DFT results

Formula  Symmetry  System  Functional  Result
CoFe6Si  R-3m, no. 166  double counting: fixed, bands: r2scan, kelvin: 600, wavelength: 5000  r2SCAN+DMFT at 600 K with a fixed double counting  Eg from paramagnetic DMFT optics 0.0 eV; reflectivity at 5000 nm (DMFT) 85 %; α(5000 nm) from DMFT 31.4 per μm; ∫σ_DMFT(ω)dω/∫σ_band(ω)dω for ħω below 0.5 eV 58 %; share of incident solar energy absorbed by a flat surface in DMFT 35.1 %; DMFT-calculated visible light transmission (VLT) through a 10 nm metal layer 20 %
FeMnZr  Amm2, no. 38  j: 1.1, double counting: fixed, bands: r2scan, kelvin: 600, wavelength: 5000  r2SCAN+DMFT at 600 K with J = 1.1 eV and a fixed double counting  Eg from paramagnetic DMFT optics 0.0 eV; reflectivity at 5000 nm (DMFT) 82 %; α(5000 nm) from DMFT 25.3 per μm; ∫σ_DMFT(ω)dω/∫σ_band(ω)dω for ħω below 0.5 eV 84 %; DMFT-calculated solar-weighted absorptance of the optically smooth metal 35 %; DMFT-calculated visible light transmission (VLT) through a 10 nm metal layer 17 %